First-principles data

Crystal	Symmetry	Theory	Result
cubic CaLaGa4	F-43m, #216	MACE-MPA-0 (machine-learned potential)	volume of the conventional unit cell (Z = 4) 510.7 Å³
In5P3Te3	Pmm2	r2SCANh	volume of the conventional unit cell 331.9 Å³; number of atoms in the cell 11; volume per atom 30.17 Å³
tetragonal BaLaF5	I4_1md, #109	DFT (r2SCAN)	volume of the conventional unit cell 425.0 Å³; number of atoms in the cell 28
cubic Ga4Si9P10Te3	Pm-3, #200	r2SCAN+rVV10	unit cell volume (Z = 2) 1004 Å³
hexagonal KCuI3	P6_3/mmc, #194	DFT (PBEsol)	volume of the conventional unit cell 333.6 Å³; number of atoms in the cell 10; volume per atom 33.36 Å³
W2RuPt	P4/mmm	hybrid DFT (HSE06)	cell volume 59.10 Å³; number of atoms in the cell 4
tetragonal LiIn2SbS2	I-4m2, #119	vdW-DF-cx	cell volume V (12 atoms) 320.9 Å³; volume per atom 26.74 Å³
cubic HgF2	-	SevenNet-l3i5 (machine-learned potential)	volume of the unit cell (Z = 4) 180.5 Å³
tetragonal Ta4FeRh	P4/mcc, #124	DFT (PBEsol)	cell volume 191.5 Å³; number of formula units Z 2; volume per atom 15.96 Å³
MnPdF4	Pmmm	r2SCAN+U	unit cell volume (Z = 2) 163.3 Å³; volume per atom 13.61 Å³
monoclinic AuAsTe	P2_1/c, #14	TM	unit cell volume 305.8 Å³; number of atoms in the cell 12; volume per atom 25.49 Å³
monoclinic Sn2CuO3	P2_1/m, #11	r2SCAN+rVV10	unit cell volume 203.8 Å³; number of formula units Z 2; volume per atom 16.98 Å³